Simulation summary

CrWMoO₉ (P2/m) by PBE → cell volume 174.8 Å³, number of formula units Z 1